Computed values

According to r2SCAN, a disordered solid solution of Cu0.25Ag0.75GaSe2 (space group I-42d) has a mean nearest neighbour distances (Cu–Se) of 2.44 Å and a mean nearest neighbour distances (Ag–Se) of 2.64 Å.
According to PBEsol, NaCd2InSe3S (space group Cm) (with the lattice vectors of NaCd2GaSe3S) (remark: doubtful) has a static permittivity of 9.4.
At the r2SCAN level, Mg2InSbO6 (space group R3) (at 300 K) shows a lattice thermal conductivity of 12 W/(m K), an isotopically pure lattice thermal conductivity of 12 W/(m K), a lattice thermal conductivity in 100 nm grains of 6.2 W/(m K), a lattice thermal diffusivity of 4.2 mm²/s, an isochoric heat capacity of 2.75 MJ/(m³ K) and a heat capacity weighted anharmonic linewidth percent of frequency of 1.2.
According to r2SCAN+rVV10 shifted to the HSE06 gap, Na3YbCl6 (space group R3) has a refractive index at 589 nm (across c) of 1.62 and a refractive index at 589 nm (along c) of 1.63.
According to r2SCAN, SrCe2Se2F4 (space group I4/mmm) has a mean electron mass of 5.60 electron masses.
At the r2SCAN level, amorphous tungsten-tantalum-boron (58 at.% W, 15 at.% Ta and 27 at.% B) (remark: a learned potential made the glass; this method failed its lab check) shows a total thermal conductivity (100 K) of 1.88 W/(m K), a total thermal conductivity (150 K) of 2.66 W/(m K), a total thermal conductivity (200 K) of 3.39 W/(m K), a total thermal conductivity (250 K) of 4.11 W/(m K), a total thermal conductivity (400 K) of 6.29 W/(m K) and a total thermal conductivity (500 K) of 7.79 W/(m K).
At the r2SCAN+rVV10 with HSE06 band edges level, a F dopant on a Te site in stannite Cu2ZnSiTe4 (space group I-42m) (under the most favorable growth conditions for the defect) shows a formation energy with Fermi level at valence band top (charge +1) of 1.70 eV and a formation energy with Fermi level at valence band top (charge -1) of 3.45 eV.
According to MACE-MPA-0 (machine-learned potential), MoAu6Zn (space group P4/mmm) has a lowest optical phonon at the zone centre (negative if imaginary) of 54.29 cm⁻¹.
At the r2SCAN+U+rVV10 level, Tl2MnGeBr6 (space group R-3) shows a calculated least direct gap of 2.67 eV and a calculated band gap with spin-orbit coupling of 2.55 eV.
At the r2SCAN level, Sn5O2(PO4)2 (space group P-1) shows an electron Frohlich coupling of 3.24, an electron polaron binding of 154 meV, a hole Frohlich coupling of 3.80, a hole polaron binding of 185 meV and a mean longitudinal polar phonon of 46 meV.
According to strained cells' levels (r2SCAN, without spin-orbit coupling), HgW2Se4 (space group P-3m1) (temperature: 600, bands: hse06, carriers: electrons, doping: 19) has an electrons' deformation potential of 1.9 eV.
According to HSE06 with spin–orbit coupling, valence-band holes in ordered Mg0.5Zn0.5Te (space group R3m) has a Seebeck coefficient at 300 K (doping 1e+18 per cm³) of 457 μV/K, a Seebeck coefficient at 300 K (doping 1e+19 per cm³) of 271 μV/K, a Seebeck coefficient at 300 K (doping 1e+20 per cm³) of 125 μV/K and a Seebeck coefficient at 300 K (doping 1e+21 per cm³) of 33 μV/K.
At the r2SCAN+rVV10 level, neodymium(III) telluride (space group Pnma) shows an energy of formation of -1.74 eV per atom. In the lab, Nd2Te3 (phase not stated) shows a formation enthalpy of -1.65 eV/atom (298 K).
According to PBEsol, Au2Ag12In5 (space group C2/m) has a lattice constant a of 13.06 Å, a lattice constant b of 7.708 Å, a lattice constant c of 6.989 Å, a density of 10.68 g/cm³, a mean distance to the nearest neighbour of 2.807 Å and a β of the conventional cell of 90.59 °.
At the r2SCAN level, ordered Ga0.75Al1.25O3 (space group C2/m) shows a net moment of 0.00 μB per atom.
According to r2SCAN, LiZn(CO3)(OH) (space group Pmn21) has a hole mass (along b) of 1.0 m_e and a hole mass (along c) of 12 m_e.